First-principles data

- Na3I2Br (space group Immm): r²SCAN+rVV10 electric field gradient (EFG) V<sub>zz</sub> at iodine nuclei -1.95 ×10²¹ V/m², iodine electric field gradient (EFG) asymmetry parameter 0.56, I NQCC (absolute value) 32.5 MHz, highest NQR transition frequency for I 9.25 MHz, electric field gradient (EFG) V<sub>zz</sub> at bromine nuclei 2.23 ×10²¹ V/m², bromine electric field gradient (EFG) asymmetry parameter 0.42
- S<sub>3</sub>V<sub>2</sub> (space group P2<sub>1</sub>/c): DFT-r2SCAN elastic constant C<sub>12</sub> 19.6 GPa, elastic constant C<sub>13</sub> 41.4 GPa, elastic constant C<sub>22</sub> 155 GPa, elastic constant C<sub>23</sub> 42.4 GPa, elastic constant C<sub>33</sub> 139 GPa
- V6PdSb (space group Pm-3): DFT-r2SCAN spin polarization around the Fermi energy 1.93 %, largest local magnetic moment (spin contribution) 0.435 Bohr magnetons
- La2Si3O9 (space group P63/m), (10-11) surface, ending in SiO over O, from the bulk band edges: DFT-r2SCAN E<sub>vac</sub> − E<sub>VBM</sub> 6.7 eV
- CuLaO<sub>3</sub> (space group Pnma), temperature: 300: Boltzmann equation in PET-MAD, on a structure that the potential relaxed and DFT didn't ratio of coherences' conductivity κ<sub>C</sub> to total lattice thermal conductivity at room temperature (Boltzmann equation, machine-learned force field) 4.45 %, relative weight of the four-phonon channel in the scattering of phonons that carry heat, from MLIP-based Boltzmann transport at room temperature 4.0 %, κ-weighted median phonon MFP (MLIP, BTE, 300 K) 36.2 nm, lattice thermal conductivity along the a axis at room temperature from the Boltzmann transport equation with a machine learning interatomic potential 4.28 W m-1 K-1, κ<sub>L</sub> along b at room temperature (BTE, MLIP) 10.90 W m-1 K-1, lattice thermal conductivity along the c axis at room temperature (BTE, MLIP) 5.58 W m-1 K-1
- Cl<sub>4</sub>Li<sub>2</sub>Pb (space group C2/m): DFT-PBEsol lowest optical phonon frequency at Γ (imaginary shown as negative) 35.40 cm^-1, relative permittivity ε<sub>r</sub> (electronic contribution, averaged over directions) 3.254, directionally averaged long-wavelength refractive index 1.804
- BrLaMoO<sub>4</sub> (space group Pc): DFT-r2SCAN (remark: signs depend on the cell's orientation) e<sub>31</sub> component of the piezoelectric stress tensor -0.22 C/m², e<sub>32</sub> component of the piezoelectric stress tensor -0.01 C/m², e<sub>33</sub> component of the piezoelectric stress tensor 1.29 C/m², e<sub>35</sub> component of the piezoelectric stress tensor 0.00 C/m²
- CuMnPt<sub>2</sub> (space group P4/mmm): DFT-r2SCAN elastic constant C<sub>11</sub> 314 GPa, elastic constant C<sub>12</sub> 104 GPa, elastic constant C<sub>13</sub> 172 GPa, elastic constant C<sub>33</sub> 223 GPa, elastic constant C<sub>44</sub> 98.1 GPa, elastic constant C<sub>66</sub> 64.0 GPa
- Sr2CaPd3As4 (space group P-4m2): DFT-HSE06 theoretical bandgap energy 0.0 eV
- Ag<sub>2</sub>Ge<sub>3</sub>Li<sub>3</sub> (space group Pn-3m): HSE06+SOC intrinsic S at room temperature (DOS scattering model) -2 μV K⁻¹, intrinsic S at T = 600 K (DOS scattering model) 7 μV K⁻¹, intrinsic S at T = 900 K (DOS scattering model) 12 μV K⁻¹
- HfN<sub>3</sub>ScZr (space group P3m1), (10-12) facet: DFT-r2SCAN surface energy σ 1.6 J/m2
- LaSnZn (space group P6<sub>3</sub>/mmc): DFT-r2SCAN worst-axis resistivity scaling figure of merit ρ<sub>0</sub> × λ 23.9 ×10⁻¹⁶ Ω m²